{"formula": "monoclinic Pb4S7", "sg": "C2", "case": "temperature: 300, bands: hse06, carriers: holes, doping: 19", "xc": "AMSET (r2SCAN's bands fitted to HSE06's, with spin-orbit coupling)", "Seebeck coefficient calculated with AMSET at room temperature and a hole concentration of 10¹⁹ cm⁻³ [μV/K]": 258}